Ta3SeI7 [P63mc] was studied in r2SCAN+rVV10, where its density equals 7.37 g cm⁻³, its decomposition energy (negative if stable) equals -20 meV/atom and its atomization energy per atom equals 4.07 eV per atom. Within r2SCAN, TaMoCo [Ima2] is found to have a bare conduction-electron plasma energy E_p of 3.29 eV, a first (lowest) plasmon energy of 21.34 eV, a solar absorptance of an opaque sample of 37 %, a visible light transmittance of a 10 nm film of 13 %, a width of the photon-energy range with hyperbolic dispersion of 0.00 eV and a mean imaginary dielectric constant ε₂ due to interband transitions at wavelengths of 800 to 2500 nm of 52. Within r2SCAN+rVV10, a (21-31)-oriented Ge4Te3Se surface [R3m] is found to have a surface energy σ of 0.44 J/m2. Within r2SCAN, Ca2La2MgTi3O12 [P1] (remark: signs depend on the cell's orientation) is found to have an e21 component of the piezoelectric stress tensor of -0.03 C m⁻², an e22 component of the piezoelectric stress tensor of -0.47 C m⁻², an e23 component of the piezoelectric stress tensor of -0.18 C m⁻², an e24 component of the piezoelectric stress tensor of -0.57 C m⁻², an e25 component of the piezoelectric stress tensor of 0.97 C m⁻² and an e26 component of the piezoelectric stress tensor of 2.47 C m⁻². Ni was studied in PBEsol, where its electronic mean free path λ at T = 300 K weighted by contribution to the current equals 71 nm and its transport spin polarization P (majority minus minority) equals 74 %. the barium lanthanum copper selenide BaLaCuSe3 [Pnma] was studied in Boltzmann equation in r2SCAN, where its relative coherence contribution to the lattice thermal conductivity at 300 K (BTE, r2SCAN) equals 14.05 %, its lattice thermal conductivity anisotropy ratio κ_max/κ_min at 300 K (BTE, r2SCAN) equals 2.08, its lattice thermal conductivity along the least conductive direction at 300 K (BTE, r2SCAN) equals 0.86 W/mK, its mean phonon Γ/ω at 300 K (r2SCAN BTE) equals 5.33 % and its κ_l,avg at T = 300 K (r²SCAN) equals 1.23 W/mK. La2PtPdP2 [P-6m2] was studied in SG4, where its density of states within about 0.4 eV of the Fermi energy equals 0.400 states/eV per atom. Within LDA, CdSiPBi [I212121] is found to have a calculated energy band gap of 0.00 eV. Within r2SCAN + SOC, electrons in P2S7 [P-1] is found to have a thermoelectric power at 600 K and a carrier density of 1e+18 cm⁻³ of -664 uV/K, a thermoelectric power at 600 K and a carrier density of 1e+19 cm⁻³ of -466 uV/K, a thermoelectric power at 600 K and a carrier density of 1e+20 cm⁻³ of -272 uV/K and a thermoelectric power at 600 K and a carrier density of 1e+21 cm⁻³ of -112 uV/K. Ni4Zn5Ga [C2/m] was studied in r2SCAN, where its mean Bader basin volume V_Bader of Ni equals 12.4 Å3, its mean Bader basin volume V_Bader of Zn equals 13.5 Å3 and its mean Bader basin volume V_Bader of Ga equals 13.2 Å3. Sr3MgGe2O8 [C2/c] was studied in r2SCAN, where its Ge quadrupolar coupling magnitude equals 30.9 MHz and its highest ν_NQR(Ge) equals 4.94 MHz. Within r2SCAN+rVV10, (In2O3)0.55(SiO2)0.45 glass (remark: a learned potential made the glass) is found to have a harmonic phonon specific heat at 500 K of 0.494 J/(g K) and a harmonic phonon specific heat at 600 K of 0.514 J/(g K).